Calculated properties

Compound & Symmetry & Case & Method & Remark & Result & experimental value \\
\hline
RbMgRhH6 & F-43m & - & r²SCAN+SOC & - & calculated minimum vertical band gap 3.352 eV & - \\
TaNb3C2P2 & P3m1 & - & PET-OMat-S (machine-learned potential) & - & enthalpy of formation -0.77 eV atom⁻¹ & - \\
β-GaS & - & - & r²SCAN, Reuss's bound, as under hydrostatic pressure & - & K$_0$ 12 GPa & bulk modulus 37 GPa \\
Cd$_3$BeS$_4$ & #121 & substitutional indium impurity at the cadmium site, Wyck. 4d, x/a = 0, y/b = 0.5, z/c = 0.25 & r²SCAN with HSE06 band edges & further charges may be stable & number of unpaired electrons (q = +1) 0.00; number of unpaired electrons (q = 0) 1 & - \\